Computed values

At the r²SCAN+rVV10 level, rock-salt yttrium monobismuthide shows an average volume per atom of 31.1 Å^3/atom.
According to r²SCAN, Sr$_{2}$O(CN$_{2}$) in R$\bar{3}$m, No. 166 has a modulus of rigidity of 17.7 GPa, an elastic modulus of 49.3 GPa, a Poisson's ratio ν of 0.39, a D$_{calc}$ of 3.79 g/cc, a bulk modulus B of 73.4 GPa and a universal anisotropy index A^U of 4.7.
At the r²SCAN+rVV10 level, PoCl$_{6}$F$_{2}$ in P$\bar{1}$, No. 2 shows a conduction-band density-of-states effective mass of 1.1 m0, a CB effective density of states at 300 K of 3e+19 cm⁻³, an energy separation to the next conduction band of 1.31 eV, a m$_{h}$ of 5.9 m0, a m$_{h}$* (DOS) of 8.4 m0 and an effective density of states at the valence band edge at 300 K of 6.1e+20 cm⁻³.
At the DD-RSH-CAM level, a chlorine-site vacancy (V$_\text{Cl}$) in Au(SeO$_{3}$)Cl in P$\bar{1}$, No. 2 (on the 2i (0.27, 0.2, 0.43) site) (remark: further charges may be stable) shows a (+1/0) CTL above the VBM of 1.31 eV and a (+1/0) CTL below the CBM of 2.62 eV.
According to GGA-PBEsol, a gold-on-aluminum substitution (Au$_\text{Al}$) in Co$_{2}$AlSi$_{2}$ in P$\bar{3}$m1, No. 164 (1 of 6 replaced) has a mean density of states in a window of roughly ±0.4 eV centred on E$_{F}$ of 0.397 states/eV per atom.
At the r²SCAN and r²SCAN+rVV10 level, PS$_{3}$F in Pc, No. 7 (remark: signs depend on the cell's orientation) shows a r$_{11}$^ion of -4.33 pm/V, a r$_{21}$^ion of 1.06 pm/V, a r$_{42}$^ion of 1.83 pm/V, a r$_{33}$^ion of -0.39 pm/V, a r$_{51}$^ion of -0.55 pm/V and a r$_{62}$^ion of -0.01 pm/V.
According to r²SCAN, beta-Fe$_{2}$O(PO$_{4}$) has a distance to the convex hull of 0.0 meV atom⁻¹, a crystal binding energy relative to isolated atoms of 5.37 eV/atom and a D$_{calc}$ of 4.14 g/cc. In the lab, Fe2O(PO4) (α, Pnma) shows a density of 4.039 g/cm³ (single crystal).
At the r²SCAN level, a (013) slab of Pd$_{4}$InSi in Pnma, No. 62 shows a surface energy σ of 1.39 J/m².